DFT results

When AgMgGaSe3 [Cm] is calculated with HSE06 hybrid DFT, the computed band-gap energy is 1.25 eV.
We ran r²SCAN+rVV10 on a tetragonal TiAl(001)/rhombohedral Ni3Se2(10-11) stack and found that its ideal work of separation is 3.38 J/m^2, its shortest film–substrate distance is 2.43 Å and its junction contact potential is 0.0877 eV.
We ran r2SCAN meta-GGA on YSF [R-3m] (T = 600 K) and found that its frequency ω at which the normalized cumulative κ_L reaches 50% is 65 cm⁻¹ and its frequency ω at which the normalized cumulative κ_L reaches 90% is 174 cm⁻¹.
We ran r2SCAN meta-GGA on MgS [P63mc] and found that its clamped-ion dielectric permittivity ε(∞) is 3.76, its lattice contribution to the permittivity ε_latt is 2.51, its index of refraction is 1.94, its optical anisotropy Δn is 0.007, its sub-gap reflectivity R is 0.102 and its high-frequency polarizability α_∞ is 5.19 Å³ per formula unit. Experiment gives MgS (B1, Fm-3m) a refractive index of 2.271 (at 589 nm). Experiment gives MgS (rock salt, Fm-3m) an electronic permittivity of 5.1.